DFT results

| formula | symmetry | case | functional | cleavage energy [J/m2] |
|---|---|---|---|---|
| tetragonal BiOBr | - | sheet, 3 layers thick | rVV10 | 0.38 |
| Bi₂Te₂Se | R-3m | sheet, 2 layers thick | SevenNet-l3i5+D3(BJ) (machine-learned potential) | 0.41 |